## ordered GeSe₀.₂₅S₀.₇₅ [Pm]
r2SCAN+rVV10 results
crystal density: 4.17 g/cc

## V₂GaAgO₇ [P1̄]
r2SCAN+U results
crystal density: 4.69 g/cc
energy relative to competing phases: -3 meV per atom

## 312 MAX phase Ti₃GeC₂
r²SCAN results
crystal density: 5.42 g/cc
energy relative to competing phases: -9 meV per atom
cohesive energy (E_coh): 6.47 eV per atom
total density of states (TDOS) at E_F: 0.33 per eV per atom
experiment: density = 5.55 g/cm³ (theoretical density from lattice parameters)

## Se₅₃.₆Te₂₆.₄Sb₂₀ glass
a learned potential results
density (d): 5.220 g/cc
number density of atoms: 31.321 atoms/nm³

## V₂Si₂O₇ [P1̄]
r²SCAN results
crystal density: 3.79 g/cc
energy relative to competing phases: 57 meV per atom
cohesive energy (E_coh): 6.30 eV per atom

## InY₈Se₄ [I4/m]
r²SCAN results
crystal density: 5.30 g/cc
energy relative to competing phases: 95 meV per atom
cohesive energy (E_coh): 4.77 eV per atom
total density of states (TDOS) at E_F: 0.51 per eV per atom

## BiPd₂Cu₆Sb [P6̄m2]
r²SCAN results
crystal density: 9.402 g/cc
average distance from each atom to its closest neighbor: 2.467 Å
lattice parameter a: 4.328 Å
lattice parameter c: 10.07 Å
average distance from the Pd site to its 8 nearest neighbors: 2.710 Å

## ScPtZn [Cmcm]
r²SCAN results
crystal density: 9.89 g/cc
energy relative to competing phases: -71 meV per atom
cohesive energy (E_coh): 4.74 eV per atom
total density of states (TDOS) at E_F: 0.45 per eV per atom

## Ba8Au2P [C2/m]
r²SCAN results
crystal density: 4.57 g/cc

## Na₂Fr₂TeSe [Imma]
r²SCAN results
crystal density: 5.020 g/cc
average distance from each atom to its closest neighbor: 3.311 Å
lattice parameter a: 7.359 Å
cell length b: 7.400 Å
lattice parameter c: 16.98 Å
mean interatomic distance between tellurium and its 4 nearest neighbouring atoms: 3.152 Å

## CuPt₃La₂Sb₄ [P4̄m2]
r²SCAN results
crystal density: 10.3 g/cc

## Ag₄Pd [C2/m]
r²SCAN results
crystal density: 10.59 g/cc
energy relative to competing phases: 36 meV per atom
cohesive energy (E_coh): 3.13 eV per atom
total density of states (TDOS) at E_F: 0.27 per eV per atom

## AlSiTe [R3̄m]
r2SCAN+rVV10 results
crystal density: 3.73 g/cc
energy relative to competing phases: 0 meV per atom
cohesive energy (E_coh): 3.98 eV per atom

## ZnNi₃Y₄ [Pmm2]
r²SCAN results
crystal density: 5.96 g/cc
energy relative to competing phases: 16 meV per atom
cohesive energy (E_coh): 4.35 eV per atom
total density of states (TDOS) at E_F: 0.68 per eV per atom

## CaW₂O₁₀P₂ [Fddd]
r2SCAN+U results
crystal density: 5.81 g/cc

## Al₄Ni₃Rh [Im3̄m]
r²SCAN results
crystal density: 6.576 g/cc
average distance from each atom to its closest neighbor: 2.513 Å
lattice parameter a: 5.803 Å
average distance from the Rh site to its 8 nearest neighbors: 2.513 Å

## In₄Si [Cmcm]
r²SCAN results
crystal density: 6.38 g/cc
cohesive energy (E_coh): 2.82 eV per atom
total density of states (TDOS) at E_F: 0.39 per eV per atom

## Al₄CoLu [Cmcm]
PBEsol results
crystal density: 5.793 g/cc
average distance from each atom to its closest neighbor: 2.507 Å
lattice parameter a: 3.989 Å
cell length b: 15.18 Å
lattice parameter c: 6.473 Å
average distance from the Lu site to its 15 nearest neighbors: 3.104 Å

## Fe₇₆B₁₂Co₁₂ glass
r²SCAN results
remark: a learned potential made the glass
volumetric mass density: 7.59 g/cc

## ZnO-Ga₂O₃-In₂O₃ glass (22 mol% Ga₂O₃ and 11.3 mol% In₂O₃, balance ZnO)
r2SCAN+rVV10 results
remark: a learned potential made the glass
mass per unit volume: 5.658 g/cc
E-modulus: 98.850 GPa
average cation coordination number: 4.564
avg. bond length: 1.992 Å
formation energy relative to the pure elements: -1.752 eV per atom

## Ga₁₅BiN₁₆ [Im3̄m]
r2SCANh results
crystal density: 7.83 g/cc
energy relative to competing phases: 588 meV per atom

## Mo₁₁W₁₂MnO₄₈ [Cmmm]
r2SCAN+U results
crystal density: 8.02 g/cc
energy relative to competing phases: 11 meV per atom
total density of states (TDOS) at E_F: 0.05 per eV per atom

## Be3Zn5S7Se [P3m1]
r²SCAN results
crystal density: 3.784 g/cc
average distance from each atom to its closest neighbor: 2.220 Å
lattice parameter a: 3.698 Å
lattice parameter c: 24.36 Å
average distance from the Be site to its 4 nearest neighbors: 2.195 Å

## amorphous Sb33Se45Te22
r2SCAN+rVV10 results
mass per unit volume: 5.375 g/cc
avg. bond length: 2.705 Å
formation energy relative to the pure elements: -0.104 eV per atom